formula	symmetry	case	method	remark	result
MnGaRhO6	No. 102	-	r2SCAN+U	-	magnetic moment per atom 0.11 μ_B/atom
Ti8C5	R-3m	-	r2SCAN with the coupling to phonons	-	Sommerfeld coefficient γ (r2SCAN, SOC-corrected where applicable) 10.99 mJ/(mol K²)
Na5MnI8	No. 65	-	r2SCAN+U+rVV10	-	effective density of states in the valence band at 300 K 3.6e+20 cm⁻³; separation of the two highest valence bands in the VBM spin channel 0.13 eV; absolute energy difference between the majority- and minority-spin VBMs 0.18 eV
ordered Mg0.5Hg0.25Cd0.25Se	No. 121	-	r2SCAN+rVV10	-	formation energy from the elements -0.96 eV per atom
Sc6O2N	No. 148	-	r²SCAN	-	C11 201 GPa; C12 68.1 GPa; C13 49.2 GPa; C33 241 GPa; C44 65.3 GPa; C14 9.6 GPa
Pt3PdNi4	Pmm2	-	HSE06	doubtful	formation energy from the elements -0.22 eV per atom
Bi3AlS6	No. 11	temperature: 600, bands: hse06, carriers: holes, doping: 19	AMSET without the carriers' screening of phonons (r2SCAN's bands fitted to HSE06's, with spin-orbit coupling)	-	hole mobility at 600 K (AMSET) 2 cm²/(V s); μ_h (AMSET, 600 K, second-best axis) 3 cm²/(V s); relative contribution of polar optical phonons to hole scattering in the pure crystal at 600 K 90 %; inverse hole lifetime due to polar phonons in the impurity-free crystal at 600 K 472.3 per ps; AMSET carrier mobility at a p-type doping level of 10¹⁹ cm⁻³ and T = 600 K 2 cm²/(V s); hole conductivity σ_p from AMSET (10¹⁹ holes/cm³, 600 K) 3 S/cm
InAlWO6	No. 163	-	HSE06+BSE	-	ground-state direct-exciton binding energy 0.854 eV; E_opt (first bright exciton) 3.517 eV; index of refraction at 589 nm (excitons included) 2.252
URu2Al10	No. 63	-	r²SCAN	-	zz component of the Ru electric-field-gradient tensor in its principal axis system 2.80 ×10²¹ V/m²; Ru-site field-gradient asymmetry parameter 0.20; size of the Ru NMR quadrupolar coupling C_Q 31.1 MHz; frequency of the uppermost Ru NQR line 9.27 MHz
vanadium diselenide (VSe2)	No. 186	-	r2SCAN+D3(BJ)	-	magnetic moment per atom 0.36 μ_B/atom
Sc6Zn6SnPb2	No. 12	-	PBEsol	-	electronic density of states near the Fermi level (within about 0.4 eV) 0.736 states/eV per atom
BaCoPuO6	No. 163	-	r2SCAN+U shifted to the HSE06 gap	-	calculated offset of the absorption onset above the band gap 0.18 eV; direct optical absorption onset E_onset at 10 μm⁻¹ 2.96 eV; direct absorption coefficient at 589 nm 0.00 per μm; theoretical maximum power conversion efficiency of a 0.5 μm thick solar cell from direct absorption 9.5 %